DFT results

With HSE06, we obtain for electrons in Dy2NiAs2 (P63/mmc) a (S²σ/τ)_max at T = 300 K of 3.7 ×10¹⁰ W/(m K² s), a (S²σ/τ)_max at T = 600 K of 9.8 ×10¹⁰ W/(m K² s) and a (S²σ/τ)_max at T = 900 K of 15 ×10¹⁰ W/(m K² s).
Calculations on C4H10N12O8 (C2/c) with r2SCAN+rVV10 yield an electron density-of-states effective mass of 13 mₑ, an effective conduction band density of states (300 K) of 1.2e+21 cm⁻³, an energy separation between the two lowest conduction bands of 0.00 eV, an effective mass of a hole (m*h) of 2.5 mₑ, a hole density-of-states effective mass of 3.4 mₑ and a Nv at 300 K of 1.6e+20 cm⁻³.